Simulation summary

CsK2As (space group Fm-3m); r²SCAN+rVV10, harmonic; edge wavenumber ratio ν_high/ν_low for the first gap in the r2SCAN lattice vibration spectrum (1 in the absence of a gap): 1; zero-point energy EZP from r2SCAN phonons: 16.1 meV/atom; vib. entropy (298 K, r2SCAN): 201.6 J/(mol K)
Ni3Ge (space group Pmmn); r²SCAN, harmonic; edge wavenumber ratio ν_high/ν_low for the first gap in the r2SCAN lattice vibration spectrum (1 in the absence of a gap): 1; zero-point energy EZP from r2SCAN phonons: 35.1 meV/atom; vib. entropy (298 K, r2SCAN): 119.2 J/(mol K)
NdN (neodymium nitride) (space group P6_3mc); r²SCAN, harmonic; edge wavenumber ratio ν_high/ν_low for the first gap in the r2SCAN lattice vibration spectrum (1 in the absence of a gap): 1.25; zero-point energy EZP from r2SCAN phonons: 49.6 meV/atom; vib. entropy (298 K, r2SCAN): 51.4 J/(mol K)
Cu3Nb2O8 (space group P-1); harmonic phonons (r²SCAN, with PBEsol+U's Born charges); edge wavenumber ratio ν_high/ν_low for the first gap in the r2SCAN lattice vibration spectrum (1 in the absence of a gap): 1.01; zero-point energy EZP from r2SCAN phonons: 65.8 meV/atom; vib. entropy (298 K, r2SCAN): 256 J/(mol K); constant-volume heat capacity at 298 K (r2SCAN, harmonic approximation): 250 J/(mol K)
MnCoP2 (space group Pmc2_1); r²SCAN, harmonic; edge wavenumber ratio ν_high/ν_low for the first gap in the r2SCAN lattice vibration spectrum (1 in the absence of a gap): 1; zero-point energy EZP from r2SCAN phonons: 51.6 meV/atom; vib. entropy (298 K, r2SCAN): 84.4 J/(mol K)
CaRh2O4 (space group Pnma); r²SCAN, harmonic; edge wavenumber ratio ν_high/ν_low for the first gap in the r2SCAN lattice vibration spectrum (1 in the absence of a gap): 1.15; zero-point energy EZP from r2SCAN phonons: 70.0 meV/atom; vib. entropy (298 K, r2SCAN): 116.9 J/(mol K)
TlPd2Se3 (space group P-3m1), element: Tl; r²SCAN+rVV10, harmonic; edge wavenumber ratio ν_high/ν_low for the first gap in the r2SCAN lattice vibration spectrum (1 in the absence of a gap): 1.14; zero-point energy EZP from r2SCAN phonons: 25.8 meV/atom; vib. entropy (298 K, r2SCAN): 239.4 J/(mol K); Tl phonon band center from r2SCAN: 54 cm^-1; ⟨F⟩_Tl (r²SCAN): 41 N/m; single-axis r.m.s. atomic displacement √⟨u²⟩ of Tl at T = 0 K (r2SCAN meta-GGA): 0.0415 Å
C16 Zr2Ni (space group I4/mcm); r²SCAN, harmonic; edge wavenumber ratio ν_high/ν_low for the first gap in the r2SCAN lattice vibration spectrum (1 in the absence of a gap): 1; zero-point energy EZP from r2SCAN phonons: 26.6 meV/atom; vib. entropy (298 K, r2SCAN): 108.6 J/(mol K)
Ti33Ge2Si13 (space group I422); r²SCAN, harmonic; edge wavenumber ratio ν_high/ν_low for the first gap in the r2SCAN lattice vibration spectrum (1 in the absence of a gap): 1; zero-point energy EZP from r2SCAN phonons: 47.1 meV/atom; vib. entropy (298 K, r2SCAN): 1114 J/(mol K)
YAlB2O6 (space group C2/c); r²SCAN, harmonic; edge wavenumber ratio ν_high/ν_low for the first gap in the r2SCAN lattice vibration spectrum (1 in the absence of a gap): 1; zero-point energy EZP from r2SCAN phonons: 102.7 meV/atom; vib. entropy (298 K, r2SCAN): 107 J/(mol K)
Ho2Ti2O7 (space group Fd-3m); r²SCAN, harmonic; edge wavenumber ratio ν_high/ν_low for the first gap in the r2SCAN lattice vibration spectrum (1 in the absence of a gap): 1.15; zero-point energy EZP from r2SCAN phonons: 63.3 meV/atom; vib. entropy (298 K, r2SCAN): 243 J/(mol K)
LaSi (space group Cmcm); r²SCAN, harmonic; edge wavenumber ratio ν_high/ν_low for the first gap in the r2SCAN lattice vibration spectrum (1 in the absence of a gap): 1.34; zero-point energy EZP from r2SCAN phonons: 30.9 meV/atom; vib. entropy (298 K, r2SCAN): 68.6 J/(mol K)
BaThO3 (barium thorate) (space group R3c); r²SCAN+rVV10, harmonic; edge wavenumber ratio ν_high/ν_low for the first gap in the r2SCAN lattice vibration spectrum (1 in the absence of a gap): 1.05; zero-point energy EZP from r2SCAN phonons: 42.5 meV/atom; vib. entropy (298 K, r2SCAN): 156.0 J/(mol K)
Ga2AlN3 (space group Cmc21); r²SCAN, harmonic; edge wavenumber ratio ν_high/ν_low for the first gap in the r2SCAN lattice vibration spectrum (1 in the absence of a gap): 1.04; zero-point energy EZP from r2SCAN phonons: 85.1 meV/atom; vib. entropy (298 K, r2SCAN): 83.4 J/(mol K); r2SCAN harmonic volumetric specific heat at 298 K: 2.495 MJ/(m³·K)
Cu3Sn (space group P6_3/mmc); r²SCAN, harmonic; edge wavenumber ratio ν_high/ν_low for the first gap in the r2SCAN lattice vibration spectrum (1 in the absence of a gap): 1; zero-point energy EZP from r2SCAN phonons: 24.6 meV/atom; vib. entropy (298 K, r2SCAN): 153.6 J/(mol K)
K4P2O6·4H2O (space group Cc); r²SCAN+rVV10, harmonic; edge wavenumber ratio ν_high/ν_low for the first gap in the r2SCAN lattice vibration spectrum (1 in the absence of a gap): 1.04; zero-point energy EZP from r2SCAN phonons: 150.3 meV/atom; vib. entropy (298 K, r2SCAN): 434 J/(mol K)